1. alpha-PbO in P4/nmm, Pb vacancy, in the growth that favours it most: r2SCAN+rVV10 with HSE06 band edges (remark: further charges may be stable) formation energy at the VBM for charge state -2 3.79 eV
2. roterbärite (BiCuPdSe3), palladium antisite on the bismuth site, in the growth limit that most favours this defect: r2SCAN with HSE06 band edges (remark: further charges may be stable) formation energy at the VBM for charge state 0 1.07 eV, formation energy at the VBM for charge state -1 1.92 eV, formation energy at the VBM for charge state -2 3.04 eV, formation energy at the VBM for charge state -3 4.28 eV
3. α-O5V2 in Pmmn, no. 59, interstitial vanadium, in the growth limit that most favours this defect: r2SCAN+rVV10 with HSE06 band edges (remark: further charges may be stable) formation energy at the VBM for charge state +5 -7.67 eV, formation energy at the VBM for charge state +4 -6.68 eV, formation energy at the VBM for charge state +3 -5.31 eV
4. chalcopyrite AgAlTe2, tellurium antisite on the aluminum site, in the growth limit that most favours this defect: r2SCAN+rVV10 with HSE06 band edges formation energy at the VBM for charge state +2 1.46 eV, formation energy at the VBM for charge state +1 1.02 eV, formation energy at the VBM for charge state 0 1.55 eV, formation energy at the VBM for charge state -1 2.53 eV, formation energy at the VBM for charge state -2 4.28 eV, formation energy at the VBM for charge state -3 6.10 eV
5. GeSiSe3 in C2/m, F on Se's site, site 4i at 0.31 0 0.12, in the growth that favours it most: r2SCAN+rVV10 with HSE06 band edges formation energy at the VBM for charge state +1 0.39 eV, formation energy at the VBM for charge state 0 1.09 eV, formation energy at the VBM for charge state -1 1.80 eV
6. ordered ZnSe0.5S0.5 in P3m1, no. 156, sulfur-site vacancy, in the growth limit that most favours this defect: r2SCAN with HSE06 band edges formation energy at the VBM for charge state +2 -0.41 eV, formation energy at the VBM for charge state +1 1.25 eV, formation energy at the VBM for charge state 0 2.09 eV
7. BiHO6Se2 in Cc, no. 9, oxygen-site vacancy, Wyck. 4a, frac. coords. 0.22 0.33 0.62, most defect-favoring growth limit: r2SCAN+rVV10 with HSE06 band edges (remark: further charges may be stable) formation energy at the VBM for charge state +2 -2.12 eV, formation energy at the VBM for charge state +1 -0.65 eV, formation energy at the VBM for charge state 0 1.35 eV
8. orthorhombic BaF2 in Pnma, interstitial F, in the growth that favours it most: r2SCAN with HSE06 band edges formation energy at the VBM for charge state +1 0.58 eV, formation energy at the VBM for charge state 0 1.57 eV, formation energy at the VBM for charge state -1 3.82 eV
9. tetragonal BiOCl in P4/nmm, V on Bi's site, in the growth that favours it most: r2SCAN+rVV10 with HSE06 band edges formation energy at the VBM for charge state 0 1.34 eV, formation energy at the VBM for charge state -1 4.54 eV
10. I3O9Tl2 in P-1, no. 2, substitutional fluorine on the oxygen site, 2i, frac. coords. 0.32 0.84 0.33, atomic μ fixed by the host's decomposition phases: r2SCAN with HSE06 band edges formation energy at the VBM for charge state +1 -0.76 eV, formation energy at the VBM for charge state -1 3.48 eV
11. Ga2SSi in I-42d, no. 122, sulfur antisite on the gallium site, in the growth limit that most favours this defect: r2SCAN with HSE06 band edges (remark: further charges may be stable) formation energy at the VBM for charge state 0 2.48 eV, formation energy at the VBM for charge state -1 3.05 eV
12. ordered Cd0.8Zn0.2Se in R3m, no. 160, selenium antisite on the zinc site, in the growth limit that most favours this defect: r2SCAN+rVV10 with HSE06 band edges formation energy at the VBM for charge state +2 0.74 eV, formation energy at the VBM for charge state +1 0.68 eV, formation energy at the VBM for charge state 0 0.97 eV, formation energy at the VBM for charge state -1 2.45 eV, formation energy at the VBM for charge state -2 4.04 eV
13. Na3NdSc2Te6 in C2/m, no. 12, substitutional magnesium on the sodium site, Wyck. 2a, frac. coords. 0 0 0, most defect-favoring growth limit: r2SCAN+rVV10 with HSE06 band edges formation energy at the VBM for charge state +1 -0.87 eV, formation energy at the VBM for charge state 0 0.62 eV
14. Ga5O12Sc3 in Ia-3d, no. 230, substitutional nitrogen on the oxygen site, in the growth limit that most favours this defect: r2SCAN with HSE06 band edges (remark: further charges may be stable) formation energy at the VBM for charge state +3 -2.12 eV, formation energy at the VBM for charge state +2 -1.06 eV, formation energy at the VBM for charge state +1 0.61 eV, formation energy at the VBM for charge state 0 2.79 eV, formation energy at the VBM for charge state -1 4.93 eV
15. CsOH·2H2O in Pca2_1, no. 29, substitutional chlorine on the oxygen site, Wyck. 4a, frac. coords. 0.2 0.19 0.69, most defect-favoring growth limit: r2SCAN with HSE06 band edges formation energy at the VBM for charge state +1 -2.40 eV, formation energy at the VBM for charge state -1 6.76 eV
16. P2Sr2Zn in Ibam, no. 72, phosphorus-site vacancy, in the growth limit that most favours this defect: r2SCAN+rVV10 with HSE06 band edges (remark: further charges may be stable) formation energy at the VBM for charge state +3 0.07 eV, formation energy at the VBM for charge state +2 0.01 eV, formation energy at the VBM for charge state +1 0.27 eV